compound; space group; theory; result
MgLa2SiSe6; R-3; DFT-LDA; "conventional cell volume (hexagonal axes) 689.9 Å³; number of atoms in the cell 30"
Ba2Au4SnBi3; P-4m2; r²SCAN+rVV10; unit cell volume (Z = 1) 279.0 Å³
Fr3Sb2Br9; P-3m1; r²SCAN+rVV10; "unit cell volume 523.0 Å³; number of formula units Z 1; volume per atom 37.36 Å³"
NiPSe; Pmn2_1; r²SCAN; unit-cell volume (Z = 2) 95.10 Å³
CrTaS2Se2; P3m1; rev-vdW-DF2; "unit cell volume 114.1 Å³; number of formula units Z 1; volume per atom 19.01 Å³"
GaB2NSb2; P3m1; r²SCAN; "conventional cell volume 97.38 Å³; number of formula units Z 1; volume per atom 16.23 Å³"
BaCa2; I4/mmm; r²SCAN; unit cell volume (6 atoms) 304.0 Å³
CuCo2O3(OH); P21/m; r²SCAN+U; volume of the unit cell (Z = 2) 140.5 Å³